Calculated properties

[r2SCAN-L] Cs2TaBr2Cl2I2 (Fmmm): Cs2TaCl4I2–Cs2TaBr4I2 mixing energy (I4/mmm endmembers as reference) = -1.368 meV/atom